Calculated properties

| Crystal | Space group | Method | Result |
|---|---|---|---|
| anglesite (PbSO4) | Pnma | r2SCAN+D3 | unit cell volume 315.1 Å³; number of atoms in the cell 24; volume per atom 13.13 Å³ |
| BaIrLa$_{2}$ | R3m, No. 160 | r²SCAN | unit cell volume (hexagonal axes, Z = 3) 489.6 Å³ |
| IrO$_{4}$Pt | Cmmm, No. 65 | MACE-MPA-0 (machine-learned potential) | unit cell volume 134.6 Å³; number of formula units Z 2; volume per atom 11.21 Å³ |
| AgAu$_{10}$Zn | C2/m, No. 12 | HSE03 | unit cell volume (Z = 2) 416.6 Å³ |
| AlAs$_{2}$GaIn$_{6}$N$_{6}$ | Cm, No. 8 | r2SCAN+rVV10 | unit cell volume 534.7 Å³; number of formula units Z 2 |
| tin diselenide (SnSe$_{2}$) | Fd-3m, No. 227 | r2SCAN+rVV10 | unit cell volume 1275 Å³; number of formula units Z 16 |
| L12 Co$_{3}$Ta | Pm-3m, No. 221 | SevenNet-0 (machine-learned potential) | unit cell volume 48.27 Å³; number of formula units Z 1 |
| Cu$_{2}$V | Cmcm, No. 63 | HSE | unit cell volume 147.5 Å³; number of atoms in the cell 12 |